BaLa2Fe (No. 166) | vdW-DF-cx | unit cell volume (hexagonal axes, 12 atoms) 393.1 Å³
La5P4S (I4/mmm) | PBEsol | cell volume V (20 atoms) 525.5 Å³
K2Cu2GeS4 (C222) | HSE06 | unit-cell volume 425.0 Å³ | number of atoms in the cell 18
Ti7GeO16 (No. 8) | r²SCAN | unit-cell volume 542.4 Å³ | number of formula units Z 2
Pr4BiPdSe3 (No. 38) | r2SCAN+rVV10 | unit cell volume 492.3 Å³ | number of formula units Z 2 | volume per atom 27.35 Å³
C7H4BrNSe (No. 4) | r2SCAN+D3(BJ)-ATM | cell volume 365.0 Å³ | number of atoms in the cell 28
ZnGeN2 (No. 156) | PBEsol | unit cell volume 46.08 Å³ | number of formula units Z 1
Ti3Rh (No. 63) | PBEsol | volume of the conventional unit cell (Z = 4) 242.9 Å³
MgCdZnS2O (No. 36) | PBE+D3(BJ) | unit cell volume (Z = 4) 441.6 Å³
Ag6Al (No. 12) | r²SCAN | volume of the unit cell (Z = 2) 237.1 Å³
Na2LaBiS4 (P2/m) | r²SCAN | unit-cell volume 197.8 Å³ | number of formula units Z 1
GaNbCGe (No. 160) | PBEsol | volume of the unit cell (hexagonal axes, 12 atoms) 193.3 Å³ | volume per atom 16.11 Å³
Sc2HfPd (No. 123) | PBEsol | cell volume (4 atoms) 78.89 Å³
WP (No. 186) | PET-OMat-S (machine-learned potential) | volume of the unit cell 64.67 Å³ | number of atoms in the cell 4
PuPd2Au4 (No. 139) | r²SCAN | unit-cell volume (14 atoms) 263.2 Å³
NiS2 (No. 58) | r²SCAN | unit cell volume 93.78 Å³ | number of atoms in the cell 6 | volume per atom 15.63 Å³
AgBiS2 (No. 141) | PET-OMat-S (machine-learned potential) | unit cell volume 364.5 Å³ | number of formula units Z 4
FeGa3 (No. 136) | PET-OMat-S (machine-learned potential) | conventional cell volume (16 atoms) 257.1 Å³ | volume per atom 16.07 Å³
Hf2Pt2In (No. 136) | r²SCAN | unit cell volume (20 atoms) 381.0 Å³ | volume per atom 19.05 Å³
Ga4Al4P3As5 (No. 6) | MACE-MPA-0 (machine-learned potential) | conventional cell volume 360.9 Å³ | number of formula units Z 1 | volume per atom 22.56 Å³
Sr2Ir3CuGa4 (P-4m2) | r²SCAN | unit cell volume (Z = 1) 189.7 Å³
CdZnTe2 (No. 156) | r²SCAN | conventional cell volume 127.4 Å³ | number of atoms in the cell 4
Hg2SSe (P-4m2) | PBEsol | unit cell volume 106.4 Å³ | number of formula units Z 1
Cs2Y2Hg2SeS5 (No. 38) | PBEsol | unit cell volume 680.7 Å³ | number of atoms in the cell 24 | volume per atom 28.36 Å³
Hg3Bi2P4 (Cm) | r2SCAN+rVV10 | volume of the unit cell 1794 Å³ | number of atoms in the cell 72 | volume per atom 24.91 Å³
CsRb3Te2 (No. 115) | r²SCAN | cell volume 325.2 Å³ | number of formula units Z 1
Ta2NbAsP2 (No. 38) | LDA | cell volume V 188.8 Å³ | number of atoms in the cell 12 | volume per atom 15.74 Å³
Ni3Al (No. 225) | HSE06 | unit cell volume 175.9 Å³ | number of atoms in the cell 16
MoWO5 (No. 38) | PET-OMAD-S (machine-learned potential) | conventional cell volume (14 atoms) 183.5 Å³ | volume per atom 13.11 Å³
Ba3Be3AsP2H3 (No. 146) | SevenNet-l3i5 (machine-learned potential) | volume of the conventional unit cell (hexagonal axes, Z = 3) 654.2 Å³ | volume per atom 18.17 Å³
Fe3CoNi (No. 99) | EAM (force field) | conventional cell volume 114.6 Å³ | number of atoms in the cell 10
AgCu2SnF8 (No. 12) | r²SCAN | cell volume V 338.2 Å³ | number of atoms in the cell 24